First-principles data

According to RPBE, cubic Ni-Pt compound NiPt₂ [Fm3̄m, No. 225] (remark: another spin order may be lower) has a total magnetic moment of 1.65 μB/formula unit. At the r²SCAN level, GeSe [R-3m] shows a magnetic moment of 0.00 μB per formula unit. At the HSE level, K4PtH2 [R-3m] shows a total magnetic moment of 0.00 μB/formula unit. At the r²SCAN+rVV10 level, orthorhombic lithium strontium lutetium telluride LiSrLuTe₃ [Cmcm, No. 63] shows a total spin moment of 0.00 μB per formula unit. At the r²SCAN+rVV10 level, monoclinic bismuth palladium hafnium selenide Bi₂PdHfSe₆ [P2₁/c, No. 14] shows a total magnetic moment per formula unit of 0.00 μB. At the r²SCAN level, hexagonal Fe-Ni compound FeNi₅ [P6̄2m, No. 189] (remark: another spin order may be lower) shows a magnetic moment of 6.53 μB per formula unit. According to r²SCAN, orthorhombic Tm-Ni-In compound Tm₂Ni₂In [Cmmm, No. 65] (remark: 4f moments left out) has a total spin moment per formula unit of 0.00 μB. According to GGA-PBE, orthorhombic copper zinc oxide CuZn₂O₃ [Imm2, No. 44] (remark: other calculations of this phase find no net moment) has a net magnetic moment of 0.96 μB per formula unit.